MACE-MPA-0 (machine-learned potential) predicts that a neutral O-site vacancy (V$_{O}$) (site 1 of 2) in Zr$_8$CO$_3$ [C2/m, no. 12] (36-site supercell, all Δμ = 0 relative to the elemental phases) has a formation energy of 5.4 eV. HSE gives a neutral Te-on-Hg antisite defect (Te$_{Hg}$) in NiHg$_2$TeO$_6$ [R$\bar{3}$, no. 148] (40-site supercell, all Δμ = 0 relative to the elemental phases) (remark: not the ground state; doubtful: it includes the strain energy of another functional's geometry) a formation energy of 0.5 eV. r2SCAN+U gives a neutral O-site vacancy (V$_{O}$) in cubic Mn$_7$CaO$_{12}$ (O-rich) a formation energy of 3.2 eV. HSE gives a neutral Ti-site vacancy (V$_{Ti}$) (site 2 of 4) in Ta$_2$Ti$_8$C$_5$ [P$\bar{1}$, no. 2] (30-site supercell, all Δμ = 0 relative to the elemental phases) (remark: doubtful: it includes the strain energy of another functional's geometry) a formation energy of 4.7 eV. r²SCAN predicts that a neutral Zn-on-In antisite defect (Zn$_{In}$) in In$_2$ZnSe$_4$ [P$\bar{4}$2m, no. 111] (28-site supercell, all Δμ = 0 relative to the elemental phases) has a formation energy of 1.2 eV. DFT-LDA predicts that a neutral As-site vacancy (V$_{As}$) in Cu$_3$Pd$_4$As [I4/mmm, no. 139] (32-site supercell, all Δμ = 0 relative to the elemental phases) has a formation energy of 1.6 eV. GGA-PBEsol gives a neutral La-site vacancy (V$_{La}$) in In$_3$Ag$_2$RhLa$_3$ [P31m, no. 157] (27-site supercell, all Δμ = 0 relative to the elemental phases) a formation energy of 2.8 eV. r2SCAN+U gives a neutral Ni-site vacancy (V$_{Ni}$) in Ni$_2$CaO$_4$ [P2/c, no. 13] (Wyckoff position 4g (0.24, 0.5, 0.99), Ni-rich limit) a formation energy of 4.2 eV. GGA-PBEsol predicts that a neutral Nb vacancy in NbNiGe [Pnma] (Nb-rich) has a formation energy of 2.4 eV.